DFT results

Calculations on MgPt6Sb (magnesium platinum antimonide) (P4/mmm, no. 123) with DFT (r2SCAN) (remark: metallic, and in good metals electrons carry most of the heat) yield a bulk modulus divided by modulus of rigidity of 2.97, a v_l of 4.24 km s⁻¹, a shear sound velocity of 2.04 km s⁻¹, a mean acoustic wave velocity of 2.30 km s⁻¹, a Debye temperature θ_D of 272 K and an amorphous limit of the lattice thermal conductivity of 0.74 W/m-K.

With r2SCAN+U, we obtain for Mn5In3O12 (manganese indium oxide) (P1, no. 1) (remark: metallic, and in good metals electrons carry most of the heat) a bulk modulus divided by modulus of rigidity of 2.45, a v_l of 6.51 km s⁻¹, a shear sound velocity of 3.35 km s⁻¹, a mean acoustic wave velocity of 3.75 km s⁻¹, a Debye temperature θ_D of 507 K and an amorphous limit of the lattice thermal conductivity of 1.5 W/m-K.

Calculations on TaMoS4 (tantalum molybdenum sulfide) (Cm, no. 8) with r2SCAN+rVV10 yield a bulk modulus divided by modulus of rigidity of 1.47, a v_l of 4.21 km s⁻¹, a shear sound velocity of 2.51 km s⁻¹, a mean acoustic wave velocity of 2.78 km s⁻¹, a Debye temperature θ_D of 312 K and an amorphous limit of the lattice thermal conductivity of 0.73 W/m-K.

With DFT (r2SCAN), we obtain for intermetallic SrGa2Al2 (I4/mmm, no. 139) (remark: metallic, and in good metals electrons carry most of the heat) a bulk modulus divided by modulus of rigidity of 1.54, a v_l of 5.07 km s⁻¹, a shear sound velocity of 2.99 km s⁻¹, a mean acoustic wave velocity of 3.31 km s⁻¹, a Debye temperature θ_D of 358 K and an amorphous limit of the lattice thermal conductivity of 0.81 W/m-K.

With DFT (r2SCAN), we obtain for intermetallic LaIr3Al2 (P6/mmm, no. 191) (remark: metallic, and in good metals electrons carry most of the heat) a bulk modulus divided by modulus of rigidity of 1.97, a v_l of 4.96 km s⁻¹, a shear sound velocity of 2.73 km s⁻¹, a mean acoustic wave velocity of 3.04 km s⁻¹, a Debye temperature θ_D of 348 K and an amorphous limit of the lattice thermal conductivity of 0.86 W/m-K.

With r2SCAN+rVV10, we obtain for LaYSe2 (R-3m) (remark: metallic, and in good metals electrons carry most of the heat) a bulk modulus divided by modulus of rigidity of 2.23, a v_l of 4.56 km s⁻¹, a shear sound velocity of 2.42 km s⁻¹, a mean acoustic wave velocity of 2.70 km s⁻¹, a Debye temperature θ_D of 272 K and an amorphous limit of the lattice thermal conductivity of 0.60 W/m-K.

With DFT (r2SCAN), we obtain for tungsten diboride (R-3m, no. 166) (remark: metallic, and in good metals electrons carry most of the heat) a bulk modulus divided by modulus of rigidity of 1.25, a v_l of 7.47 km s⁻¹, a shear sound velocity of 4.65 km s⁻¹, a mean acoustic wave velocity of 5.12 km s⁻¹, a Debye temperature θ_D of 719 K and an amorphous limit of the lattice thermal conductivity of 2.1 W/m-K.

Calculations on Zr5Co4 (C2/m) with DFT (r2SCAN) (remark: metallic, and in good metals electrons carry most of the heat) yield a bulk modulus divided by modulus of rigidity of 5.66, a v_l of 4.61 km s⁻¹, a shear sound velocity of 1.74 km s⁻¹, a mean acoustic wave velocity of 1.98 km s⁻¹, a Debye temperature θ_D of 229 K and an amorphous limit of the lattice thermal conductivity of 0.68 W/m-K.

Calculations on intermetallic Ba3SrAu4 (Im-3m, no. 229) with DFT (r2SCAN) (remark: metallic, and in good metals electrons carry most of the heat) yield a bulk modulus divided by modulus of rigidity of 2.38, a v_l of 2.59 km s⁻¹, a shear sound velocity of 1.35 km s⁻¹, a mean acoustic wave velocity of 1.51 km s⁻¹, a Debye temperature θ_D of 143 K and an amorphous limit of the lattice thermal conductivity of 0.30 W/m-K.

With DFT (r2SCAN), we obtain for Fe3Ni13 (P-6m2) (remark: metallic, and in good metals electrons carry most of the heat) a bulk modulus divided by modulus of rigidity of 2.07, a v_l of 6.22 km s⁻¹, a shear sound velocity of 3.37 km s⁻¹, a mean acoustic wave velocity of 3.76 km s⁻¹, a Debye temperature θ_D of 508 K and an amorphous limit of the lattice thermal conductivity of 1.5 W/m-K.

Calculations on BaSrMgSe3 (barium strontium magnesium selenide) (Pnma, no. 62) with r2SCAN+rVV10 yield a bulk modulus divided by modulus of rigidity of 1.82, a v_l of 4.03 km s⁻¹, a shear sound velocity of 2.27 km s⁻¹, a mean acoustic wave velocity of 2.52 km s⁻¹, a Debye temperature θ_D of 244 K and an amorphous limit of the lattice thermal conductivity of 0.50 W/m-K.

Calculations on CoFeO(PO4) (Pnma) with r2SCAN+U yield a bulk modulus divided by modulus of rigidity of 2.76, a v_l of 7.26 km s⁻¹, a shear sound velocity of 3.59 km s⁻¹, a mean acoustic wave velocity of 4.03 km s⁻¹, a Debye temperature θ_D of 540 K and an amorphous limit of the lattice thermal conductivity of 1.6 W/m-K.